At the r2SCAN+U level, monoclinic Mn$_{7}$VO$_{12}$ (C2/c) shows a volume of the conventional unit cell (80 atoms) of 848.0 Å³ and a volume per atom of 10.60 Å³.
At the PET-MAD-S 1.6 (machine-learned potential) level, tetragonal MgSe$_{2}$ (I4/mcm) shows a cell volume V of 248.6 Å³ and a number of formula units Z of 4.
At the r2SCAN level, cubic Tl$_{2}$SnCl$_{6}$ (Fm$\bar{3}$m) shows a unit-cell volume (36 atoms) of 1007 Å³.
According to r2SCAN, MoAs2 (C2/m) has a unit cell volume (12 atoms) of 203.5 Å³ and a volume per atom of 16.96 Å³.
At the r2SCAN+rVV10 level, ScGaTeO6 (P42nm) shows a unit cell volume of 198.0 Å³ and a number of atoms in the cell of 18.
At the MACE-MPA-0 (machine-learned potential) level, VPtTe4 (P2/m) shows a cell volume of 163.1 Å³, a number of atoms in the cell of 6 and a volume per atom of 27.18 Å³.
According to PET-MAD-S 1.6 (machine-learned potential), ScAgCuAl (F-43m) has a volume of the conventional unit cell of 260.5 Å³ and a number of atoms in the cell of 16.
At the r2SCAN+rVV10 level, monoclinic Ag$_{2}$ZnSnTeSe$_{3}$ (Cm) shows a unit cell volume of 435.0 Å³, a number of formula units Z of 2 and a volume per atom of 27.19 Å³.